First-principles data

According to r²SCAN+rVV10, CoSi2(111)/WSe2(0001) has a shortest distance across of 3.29 Å and an interface dipole of 0.347 eV. According to r2SCAN, Co2Fe8Ge in C2/m has a plasma frequency of 4.67 eV, a rms Fermi velocity of 4.54 ×10⁵ m/s, a resistivity times mean free path of 13.4 ×10⁻¹⁶ Ω m², a lowest plasma frequency of 4.59 eV, a highest plasma frequency of 4.78 eV and a resistivity times mean free path along best axis of 12.4 ×10⁻¹⁶ Ω m². At the r²SCAN+rVV10 shifted to the HSE06 gap level, SrTlBr2Cl in Cmcm shows a refractive index at long wavelengths of 1.90, an electronic permittivity of 3.60, a refractive index at 589 nm of 1.95, a birefringence at long wavelengths of 0.017, a birefringence at 589 nm of 0.019 and a Abbe number of 26. At the HSE06+SOC level, conduction electrons in Hg3SiS2F6 in P-3m1 shows a Seebeck coefficient at 600 K (doping 1e+18 per cm³) of -537 μV/K, a Seebeck coefficient at 600 K (doping 1e+19 per cm³) of -340 μV/K, a Seebeck coefficient at 600 K (doping 1e+20 per cm³) of -156 μV/K and a Seebeck coefficient at 600 K (doping 1e+21 per cm³) of -40 μV/K. According to r2SCAN, Ti2CuH2 in I4/mmm has a lattice constant a of 3.134 Å, a lattice constant c of 10.16 Å, a density of 5.368 g/cm³, a mean distance to the nearest neighbour of 2.051 Å and a shortest distance between two atoms of 1.899 Å. According to HSE12s, Ga2ZnRuSc4 in R-3m has a density of states within about 0.4 eV of the Fermi level of 0.365 states/eV per atom. At the r²SCAN+D3(BJ)-ATM level, Cu2Ga2SeS3 in C2 shows an electron effective mass of 0.15 m_e. At the Boltzmann equation in r²SCAN level, KLa2Ga3Ge5As4O2 in P21/m (temperature: 300) shows a mean lattice thermal conductivity at 300 K by the Boltzmann equation in r2SCAN of 6.46 W/(m K), a lattice thermal conductivity in r2SCAN at 300 K in the worst direction of 2.12 W/(m K), a ratio of the lattice thermal conductivity in r2SCAN at 300 K in the best direction to that in the worst of 4.3, a mean width of the phonons, as a share of their frequency, in r2SCAN at 300 K of 1.0 % and a share of the lattice thermal conductivity that is tunnelling between modes at 300 K by the Boltzmann equation in r2SCAN of 4.21 %. According to DD-RSH-CAM, Sc2Mg3SiO8 in Cm has a calculated widest gap near the Fermi level of 7.398 eV and a calculated gap between filled and empty levels of 7.398 eV. At the r²SCAN+rVV10 level, Al(NO3)(SeO4)·7H2O in P-1 shows a field gradient Vzz (N) of -0.42 ×10²¹ V/m², a field gradient's asymmetry (N) of 0.26, a quadrupole coupling size (N) of 0.207 MHz, a highest NQR line (N) of 0.168 MHz, a field gradient Vzz (Al) of 0.37 ×10²¹ V/m² and a field gradient's asymmetry (Al) of 0.78. At the r²SCAN with HSE06 band edges level, Ca vacancy in Ca2GeO4 in Pnma (site 4a at 0 0 0) (remark: further charges may be stable) shows a unpaired electrons (charge +2) of 0.00, a unpaired electrons (charge +1) of 1, a unpaired electrons (charge -1) of 1 and a unpaired electrons (charge -2) of 0.00. According to rVV10, carbon disulfide in P42/mnm (P = 0.5 GPa) (remark: doubtful) has a hole mass (harmonic mean over directions) of 0.924 m_e. According to r2SCAN, the (101) calcium magnesium silicide surface in Pnma (CaSi termination above Ca) has a surface energy of 0.91 J/m2. According to r2SCAN, NiRh5Se8 in F-43m has a permittivity at 633 nm (ε1) of 5.7 and a permittivity at 633 nm (ε2) of 18. According to GAM, low-cristobalite AlPO4 in C2221 has a highest zone-centre vibration of the computed cell of 1208 cm⁻¹. At the r2SCAN level, Pd3Ca2GeSi4 in P-4m2 shows an electrons per atom (filled shells, Si 3p) of 3.0 and a band centre from the Fermi level (filled shells, Si 3p) of -3.59 eV. At the r2SCAN level, TaLi2NaO4 in I-42m shows a mean Bader basin volume (Na) of 8.4 Å³, a mean Bader basin volume (Li) of 3.1 Å³, a mean Bader basin volume (Ta) of 11.2 Å³ and a mean Bader basin volume (O) of 17.3 Å³. At the a dielectric-dependent hybrid+SOC level, SrSnO3/PbSnO3, coherently strained to (001)-oriented PbSnO3 (remark: this method failed a lab check: barrier for electrons) shows an electron barrier from the first layer into the second of 0.0226 eV. At the r2SCAN level, SnFe4Ta in F-43m shows a wavelength (dip in reflectance) of 410 nm and a reflectance (dip in reflectance) of 51 %. According to r2SCAN, Y5Mn2Bi in I4/mcm has an electrons per atom (filled shells, Bi 6p) of 3.8 and a band centre from the Fermi level (filled shells, Bi 6p) of -2.85 eV. At the r²SCAN with HSE06 band edges level, a PdGe contact to SiGe(001) shows an electron barrier of 0.878 eV and a hole barrier of 0.156 eV. At the r2SCAN level, ZnPb2F6 in P42/ncm shows a density of 7.76 g/cm³. At the r²SCAN+U level, CaMoSbO6 in C2/c shows a quadrupole coupling size (Mo) of 4.08 MHz, a highest NQR line (Mo) of 1.19 MHz, a field gradient Vzz (Sb) of -12.9 ×10²¹ V/m², a field gradient's asymmetry (Sb) of 0.45, a quadrupole coupling size (Sb) of 170 MHz and a highest NQR line (Sb) of 49.1 MHz. According to PBEsol+DMFT, Ni5PtFeMn in Amm2 (+1% uniaxial deformation along [100]) has a largest lasting moment of a d shell in the paramagnet of 3.527 μB and a largest instantaneous moment of a d shell of 3.693 μB. At the r²SCAN+rVV10 level, AlPdCaBa in R3m shows a states at the Fermi level of 0.77 per eV per atom. According to HSE06, C on O's site next to In on Ga's site in beta-Ga2O3 in C2/m (remark: C_O–In_Ga(+4) may not be converged) has a net spin moment (charge +4) of 0 μB. According to r2SCAN, PaCeN2 in R-3m has a states at the Fermi level of 0.57 per eV per atom. According to r²SCAN+rVV10, Au2RbPS4 in I222 has a field gradient Vzz (Rb) of 2.17 ×10²¹ V/m², a field gradient's asymmetry (Rb) of 0.80, a quadrupole coupling size (Rb) of 7.01 MHz, a highest NQR line (Rb) of 3.86 MHz, a field gradient Vzz (P) of -0.67 ×10²¹ V/m² and a field gradient's asymmetry (P) of 0.02. At the PBEsol level, the (11-20) surface of Hf4InC2As in P-6m2 (5.0 Å film) shows a work function of 3.83 eV. At the r²SCAN+U+rVV10 shifted to the HSE06 gap level, RhNiKBr6 in P312 shows a refractive index at long wavelengths of 2.04, an electronic permittivity of 4.17, a refractive index at 589 nm of 2.16, a birefringence at long wavelengths of 0.104, a birefringence at 589 nm of 0.150 and a Abbe number of 9.9. According to r²SCAN+SOC, EuCs2I4 in I4/mmm has a spin magnetisation of 0.22 T. At the r²SCAN+SOC level, ordered In0.4Ga0.6P0.6As0.4 in R3m ((11-20) biaxial strain, ε = +1%) shows a calculated smallest direct gap of 0.354 eV.